Calculated properties

Sc3Ru4Sn [Im-3m] was studied in SCAN, where its volume of the conventional unit cell (16 atoms) equals 257.1 Å³.
Within optB88-vdW, MgFeIrSn [F-43m] is found to have a unit cell volume (Z = 4) of 258.1 Å³.
Within GFN1-xTB (tight binding), SnGeC14 [Imm2] is found to have a cell volume V of 238.6 Å³, a number of formula units Z of 2 and a volume per atom of 7.457 Å³.
Sc5BN6 [P3m1] was studied in PBE, where its cell volume (12 atoms) equals 159.9 Å³.
HfMnRhFe [F-43m] was studied in r2SCAN, where its cell volume V equals 237.3 Å³ and its number of formula units Z equals 4.
BiTaO4 [Pnna] was studied in r2SCAN, where its volume of the conventional unit cell equals 332.9 Å³ and its number of formula units Z equals 4.
NaLaSe2 [R-3m] was studied in r2SCAN+rVV10, where its unit-cell volume (hexagonal axes) equals 336.5 Å³ and its number of formula units Z equals 3.
Within PET-OMAD-S (machine-learned potential), Ge2SiC [R3m] is found to have a unit cell volume (hexagonal axes, 24 atoms) of 381.2 Å³.
Within r2SCAN, chalcopyrite InAlAs2 [I-42d] is found to have a cell volume V of 407.0 Å³ and a number of atoms in the cell of 16.
Within PBEsol, Co2ZrTi2 [I4/mmm] is found to have a unit-cell volume (10 atoms) of 155.3 Å³ and a volume per atom of 15.53 Å³.
Ta4CoNi [Cmme] was studied in PET-OMat-S (machine-learned potential), where its cell volume equals 374.0 Å³ and its number of formula units Z equals 4.
Within r2SCAN, Y4SiGeTe2 [Cmmm] is found to have a cell volume (16 atoms) of 437.6 Å³ and a volume per atom of 27.35 Å³.
RhPt [P4/mmm] was studied in PBEsol, where its conventional cell volume equals 28.48 Å³ and its number of formula units Z equals 1.
Ag2HgSnTe4 [I-4] was studied in r2SCAN+rVV10, where its volume of the conventional unit cell equals 533.4 Å³ and its number of formula units Z equals 2.
PbSb [P6/mmm] was studied in r2SCAN, where its unit cell volume (2 atoms) equals 61.00 Å³ and its volume per atom equals 30.50 Å³.
ZnCd2S2Se [P3m1] was studied in PBEsol, where its unit cell volume (6 atoms) equals 143.0 Å³ and its volume per atom equals 23.84 Å³.
sodium chlorate [P2_13] was studied in PBE, where its volume of the conventional unit cell equals 302.4 Å³, its number of atoms in the cell equals 20 and its volume per atom equals 15.12 Å³.
Ga3P2As [P3m1] was studied in PBEsol, where its unit cell volume (Z = 1) equals 125.5 Å³ and its volume per atom equals 20.91 Å³.
AgCrVO4 [P4/nmm] was studied in r2SCAN+U, where its volume of the unit cell equals 169.0 Å³ and its number of formula units Z equals 2.
Within PBE+U, Ba2VCrO5 [Cc] is found to have a volume of the conventional unit cell of 555.1 Å³ and a number of formula units Z of 4.
Na2ZnS2 [P21/c] was studied in r2SCAN, where its unit-cell volume equals 422.0 Å³, its number of atoms in the cell equals 20 and its volume per atom equals 21.10 Å³.
ZrTaC2 [Pmm2] was studied in PET-OMAD-S (machine-learned potential), where its unit-cell volume equals 48.75 Å³ and its number of atoms in the cell equals 4.
Mg4Ag4Bi3Sb [I4mm] was studied in r2SCAN, where its volume of the conventional unit cell equals 558.0 Å³, its number of formula units Z equals 2 and its volume per atom equals 23.25 Å³.
Cd6S5Te [R3] was studied in HSE06, where its volume of the unit cell (hexagonal axes, Z = 3) equals 971.9 Å³.